First-principles data

## YAlB2N4 in P3m1
DFT (PBEsol) results
cell volume V: 152.2 Å³
number of atoms in the cell: 16

## GeSiCSn in P3m1
DFT (PBEsol) results
cell volume V: 73.30 Å³
number of formula units Z: 1
volume per atom: 18.32 Å³

## Al8N5P3 in P3m1, no. 156
PET-OMat-S (machine-learned potential) results
cell volume V: 221.0 Å³
number of formula units Z: 1

## antiperovskite Sc3InN
DFT (r2SCAN) results
cell volume V: 88.91 Å³
number of formula units Z: 1

## zinc-blende GeSi in F-43m
DFT (r2SCAN) results
cell volume V (8 atoms): 170.5 Å³
volume per atom: 21.31 Å³

## Ba2Hf7O16 in R-3
DFT (r2SCAN) results
cell volume V (hexagonal axes): 969.8 Å³
number of atoms in the cell: 75
volume per atom: 12.93 Å³

## WMo2VSe8 in P3m1
rVV10 results
cell volume V: 255.3 Å³
number of formula units Z: 1

## BaSrMn2O6 in P63/mmc, no. 194
r2SCAN+U results
cell volume V: 244.4 Å³
number of formula units Z: 2

## Hf6CO2 in P-31m, no. 162
hybrid DFT (HSE06) results
cell volume V: 140.6 Å³
number of atoms in the cell: 9

## YZr4O9 in P1
DFT (r2SCAN) results
cell volume V (14 atoms): 171.2 Å³

## ordered Hf0.5Zr0.5B2 in P6/mmm, no. 191
OFR2 results
cell volume V: 60.18 Å³
number of atoms in the cell: 6
volume per atom: 10.03 Å³

## D022-TiGa3
DFT (r2SCAN) results
cell volume V: 123.7 Å³
number of formula units Z: 2

## alpha-vanadium pentoxide
PBE+D3(BJ) results
cell volume V: 181.7 Å³
number of formula units Z: 2
volume per atom: 12.98 Å³

## V3Mo2 in R-3m, no. 166
PET-OMat-S (machine-learned potential) results
cell volume V (hexagonal axes): 214.9 Å³
number of atoms in the cell: 15

## CdZn4S2Se3 in Imm2, no. 44
hybrid DFT (HSE06) results
cell volume V (20 atoms): 458.0 Å³

## VRuTe3 in R-3, no. 148
hybrid DFT (HSE06) results
remark: doubtful
cell volume V (hexagonal axes, 30 atoms): 708.7 Å³